Calculated properties

Q: What does r2SCAN+rVV10 give for MnTiSc$_3$P$_5$ [R3m, no. 160] (remark: the magnetic order is undecided)?
A: The largest atomic moment is 3.42 μB, the magnetisation is 0.23 T, the size of the spin polarisation at Fermi level is 0.00 % and the lead of parallel spins over the best other order is 0.0 meV per magnetic atom.

Q: What does HSE06 hybrid DFT give for the C-O pair (CGa–ON) in GaN?
A: The binding energy (positive if they attract) (C_Ga(+1) + O_N(+1) → C_Ga–O_N(+2)) is 0.65 eV and the binding energy (positive if they attract) (C_Ga(+1) + O_N(+1) + e⁻ → C_Ga–O_N(+1)) is 1.32 eV.

Task: estimate the r2SCAN+U+rVV10 result for VCaKCl$_6$ [P$\bar{3}$1c, no. 163].
Answer: electron effective mass 12.00 electron masses

Q: What does r2SCAN meta-GGA give for substitutional O on the F site (OF) in ZrRb$_2$F$_6$ [P$\bar{3}$m1, no. 164] (1 of 18 replaced) (remark: doubtful)?
A: The computed widest gap near the Fermi level is 3.860 eV.